First-principles data

Y3Ni4B4N3 [#139]
functional: r²SCAN
real part of the relative permittivity at 633 nm: 3.8
imaginary relative permittivity (2nk) at 633 nm: 9.3

Pt2Ga3 [#164]
functional: r²SCAN
real part of the relative permittivity at 633 nm: 7.3
imaginary relative permittivity (2nk) at 633 nm: 18